Compound; Space group; Case; Method; Result
W0.75Cr0.25; Im-3m; random substitutional alloy; r2SCAN; "⟨dNN(W–W)⟩ 2.70 Å; average W–Cr bond length 2.68 Å; ⟨dNN(Cr–Cr)⟩ 2.66 Å"
Imma Ca3GeO(121) on P213 RuSi(110); -; -; r2SCAN+rVV10 with HSE06 band edges; "ΔEv (film relative to the substrate) 0.548 eV; ΔEc (film relative to the substrate) 0.461 eV"